First-principles data

Task: estimate the r2SCAN result for MoRu3 in Pmmn, orthorhombic.
Answer: g(EF) 0.87 per eV per atom

Q: What does r2SCAN give for MgAgIn in P-6m2, hexagonal?
A: The Vzz(In) is 12.3 ×10²¹ V/m², the ηQ(In) is 0.00, the absolute value of the nuclear quadrupole coupling constant of indium is 230 MHz and the highest pure quadrupole resonance frequency of indium is 38.3 MHz.

Q: What does r2SCAN give for BeCdSi2As4 in I-4, tetragonal?
A: The stiffness coefficient c11 is 119 GPa, the stiffness coefficient c12 is 50.9 GPa, the stiffness coefficient c13 is 54.3 GPa, the stiffness coefficient c33 is 118 GPa, the stiffness coefficient c44 is 58.8 GPa and the stiffness coefficient c66 is 56.6 GPa.

Task: estimate the r²SCAN+rVV10 with HSE06 band edges result for Cmcm InI(010) on I4/mmm Ca4Sb2O(001).
Answer: valence band offset of the film with respect to the substrate -0.47 eV and conduction band offset of the film with respect to the substrate -0.42 eV

Q: What does r²SCAN+rVV10 give for OsOCl2 in Immm, orthorhombic?
A: The energy cost of exfoliation per unit area (ΔE_exf) is 18.4 meV/Å², the energy of exfoliation is 61 meV/atom, the ionization potential (IP) of the isolated layer is 5.51 eV and the monolayer electron affinity is 4.78 eV.

Task: estimate the r2SCAN result for V3WMn4 in Pmmm, orthorhombic.
Answer: formation enthalpy -0.09 eV per atom

Task: estimate the r2SCAN result for MgGa4Al in P-6m2, hexagonal.
Answer: avg. Bader vol. (Mg) 6.9 Å3, avg. Bader vol. (Ga) 21.8 Å3 and avg. Bader vol. (Al) 15.5 Å3

Task: estimate the r2SCAN result for TeO2 in P-1.
Answer: electron Fröhlich coupling constant 2.32, polaronic binding energy of a conduction electron 139 meV, conduction-band polaron mass 1.4 m_e, hole–LO-phonon Fröhlich coupling αh 4.27, stabilisation energy of the hole polaron 263 meV and hole-polaron mass m_pol 8.9 m_e

Task: estimate the HSE06 result for Ac2ScAlO6 in R-3, rhombohedral.
Answer: computed min. direct gap 5.79 eV and computed band-gap energy (incl. SOC) 5.68 eV

Q: What does r2SCAN give for MgTaN2 in R-3m, rhombohedral?
A: The computed band gap is 0.00 eV.

Task: estimate the LDA result for Sr2AuBi in Fm-3m (on the lattice of Sr2AuSb).
Answer: computed lowest direct band-gap energy E_dir 0.345 eV

Q: What does r²SCAN+rVV10 give for SbTe in P-3m1?
A: The tellurium 5p occupation number per atom is 4.2 and the band center ε_5p − EF of occupied Te states is -3.23 eV.